Simulation summary

According to r²SCAN, LaV3O9 (C2221) has a vibrational entropy at 50 K of 36 J/(mol K), a vibrational entropy at 100 K of 96 J/(mol K), a vibrational entropy at 200 K of 207 J/(mol K), a vibrational entropy at 298 K of 294 J/(mol K), a vibrational entropy at 600 K of 481 J/(mol K) and a vibrational entropy at 1000 K of 636 J/(mol K).
At the r2SCAN+rVV10 level, tetragonal InMn2AgTe4 (#121) shows a vibrational entropy at 50 K of 76.0 J/(mol K), a vibrational entropy at 100 K of 163.2 J/(mol K), a vibrational entropy at 200 K of 283.2 J/(mol K), a vibrational entropy at 298 K of 359.2 J/(mol K), a vibrational entropy at 600 K of 496.0 J/(mol K) and a vibrational entropy at 1000 K of 597.6 J/(mol K).
At the r2SCAN+U level, FeTi2O5 (Cmcm) shows a vibrational entropy at 50 K of 5.6 J/(mol K), a vibrational entropy at 100 K of 28.8 J/(mol K), a vibrational entropy at 200 K of 88.0 J/(mol K), a vibrational entropy at 298 K of 141.6 J/(mol K), a vibrational entropy at 600 K of 260.0 J/(mol K) and a vibrational entropy at 1000 K of 356.8 J/(mol K).
According to r²SCAN, orthorhombic Al6Mn (#63) has a vibrational entropy at 50 K of 7.7 J/(mol K), a vibrational entropy at 100 K of 37.1 J/(mol K), a vibrational entropy at 200 K of 109.2 J/(mol K), a vibrational entropy at 298 K of 166.6 J/(mol K), a vibrational entropy at 600 K of 280.7 J/(mol K) and a vibrational entropy at 1000 K of 368.2 J/(mol K).
According to r²SCAN, HfTi2Ni3PdAs4 (Pm) has a vibrational entropy at 50 K of 25 J/(mol K), a vibrational entropy at 100 K of 101 J/(mol K), a vibrational entropy at 200 K of 241 J/(mol K), a vibrational entropy at 298 K of 340 J/(mol K), a vibrational entropy at 600 K of 524 J/(mol K) and a vibrational entropy at 1000 K of 662 J/(mol K).
At the r²SCAN level, orthorhombic CoNa2Se2 (#72) shows a vibrational entropy at 50 K of 26.0 J/(mol K), a vibrational entropy at 100 K of 74.0 J/(mol K), a vibrational entropy at 200 K of 145.5 J/(mol K), a vibrational entropy at 298 K of 192.0 J/(mol K), a vibrational entropy at 600 K of 277.5 J/(mol K) and a vibrational entropy at 1000 K of 340.5 J/(mol K).
At the r2SCAN+U level, triclinic VNdO3 (#2) shows a vibrational entropy at 50 K of 6.0 J/(mol K), a vibrational entropy at 100 K of 23.0 J/(mol K), a vibrational entropy at 200 K of 63.0 J/(mol K), a vibrational entropy at 298 K of 98.5 J/(mol K), a vibrational entropy at 600 K of 174.5 J/(mol K) and a vibrational entropy at 1000 K of 235.5 J/(mol K).
According to r²SCAN, BaPr2CuO5 (P4/mbm) has a vibrational entropy at 50 K of 18.9 J/(mol K), a vibrational entropy at 100 K of 67.5 J/(mol K), a vibrational entropy at 200 K of 160.2 J/(mol K), a vibrational entropy at 298 K of 231.3 J/(mol K), a vibrational entropy at 600 K of 374.4 J/(mol K) and a vibrational entropy at 1000 K of 486.0 J/(mol K).